Task: estimate the r2SCAN meta-GGA result for Sc4Fe3Al16 in P4/mmm.
Answer: largest magnetic moment from the spin density integrated over an atomic sphere 1.67 μ_B

Task: estimate the r2SCAN meta-GGA result for Sc4FeZn in C2/c.
Answer: largest magnetic moment from the spin density integrated over an atomic sphere 1.86 μ_B

Q: What does r2SCAN meta-GGA give for LaYCo in Cm?
A: The largest magnetic moment from the spin density integrated over an atomic sphere is 1.23 μ_B.

Q: What does r2SCAN+U+rVV10 give for K2NiBr5 in P4/mmm?
A: The largest magnetic moment from the spin density integrated over an atomic sphere is 1.40 μ_B.

Task: estimate the r2SCAN meta-GGA result for Cu2MnSb in P4/mmm.
Answer: largest magnetic moment from the spin density integrated over an atomic sphere 3.88 μ_B

Q: What does r2SCAN meta-GGA give for MnIn5 in I4/mcm?
A: The largest magnetic moment from the spin density integrated over an atomic sphere is 3.82 μ_B.

Task: estimate the r2SCAN+rVV10 result for NiMn2Te3 in P21/m.
Answer: largest magnetic moment from the spin density integrated over an atomic sphere 4.06 μ_B

Task: estimate the r2SCAN meta-GGA result for Hf5Fe4Ag in P4/mmm.
Answer: largest magnetic moment from the spin density integrated over an atomic sphere 1.36 μ_B

Task: estimate the r2SCAN meta-GGA result for ThFeAsN in P4/nmm.
Answer: largest magnetic moment from the spin density integrated over an atomic sphere 2.89 μ_B

Task: estimate the r2SCAN+rVV10 result for Ca3PuTe4 in P4/mmm.
Answer: largest magnetic moment from the spin density integrated over an atomic sphere 5.40 μ_B

Q: What does r2SCAN+U give for Ba4MnRuO8 in Cmmm?
A: The largest magnetic moment from the spin density integrated over an atomic sphere is 3.35 μ_B.

Task: estimate the r2SCAN meta-GGA result for CrPd2Pt9 in P4/mmm.
Answer: largest magnetic moment from the spin density integrated over an atomic sphere 3.04 μ_B

Task: estimate the r2SCAN+U result for K3BiPu2O9 in C2.
Answer: largest magnetic moment from the spin density integrated over an atomic sphere 1.94 μ_B, average spin splitting in the highest 1 eV of occupied states 0.057 eV, mean spin splitting ⟨ΔEs⟩ of the empty bands (lowest 1 eV) 0.024 eV and E(best non-AM order) − E(best AM order) 0.2 meV per magnetic atom

Q: What does r2SCAN meta-GGA give for Hf3FeN in Cmcm?
A: The largest magnetic moment from the spin density integrated over an atomic sphere is 1.65 μ_B.

Task: estimate the r2SCAN meta-GGA result for V6MoRh5 in P2/m.
Answer: largest magnetic moment from the spin density integrated over an atomic sphere 0.74 μ_B and E(best non-AM order) − E(best AM order) -6.5 meV per magnetic atom

Task: estimate the r2SCAN+U result for Fe4O2(O3)(AsO4)3(O2)2 in Cmm2.
Answer: largest magnetic moment from the spin density integrated over an atomic sphere 3.84 μ_B

Q: What does r2SCAN+U give for beta-cobalt tetraborate?
A: The largest magnetic moment from the spin density integrated over an atomic sphere is 2.61 μ_B.

Task: estimate the r2SCAN+U result for Cu2VO3(AsO4) in Cm.
Answer: largest magnetic moment from the spin density integrated over an atomic sphere 0.73 μ_B and E(best non-AM order) − E(best AM order) -0.8 meV per magnetic atom

Task: estimate the r2SCAN meta-GGA result for FeTa2Se4 in C2/m.
Answer: largest magnetic moment from the spin density integrated over an atomic sphere 3.23 μ_B

Q: What does r2SCAN+rVV10 give for Cs2Rh2NpS6 in C2/m?
A: The largest magnetic moment from the spin density integrated over an atomic sphere is 2.88 μ_B.

Task: estimate the r2SCAN+U result for CuCo2(AsO4)2 in P-1.
Answer: largest magnetic moment from the spin density integrated over an atomic sphere 2.57 μ_B

Q: What does r2SCAN+U give for BaCuRuO5 in C2/c?
A: The largest magnetic moment from the spin density integrated over an atomic sphere is 0.86 μ_B and the E(best non-AM order) − E(best AM order) is -34 meV per magnetic atom.

Q: What does r2SCAN meta-GGA give for LiAgInF6 in P42nm?
A: The largest magnetic moment from the spin density integrated over an atomic sphere is 0.59 μ_B and the E(best non-AM order) − E(best AM order) is -11 meV per magnetic atom.

Task: estimate the r2SCAN meta-GGA result for Ca2Ru2O7 in Fd-3m.
Answer: largest magnetic moment from the spin density integrated over an atomic sphere 1.37 μ_B and E(best non-AM order) − E(best AM order) -7.5 meV per magnetic atom